crystal & space group & functional & result \\
\hline
MgHg$_{2}$Zn$_{3}$Se$_{6}$ & Pmm2 & Hartree-Fock & median energy of the optical transitions 12.79 eV \\
Lu$_{2}$C & R$\bar{3}$m & r2SCAN & volume 20.6 Å³ per atom \\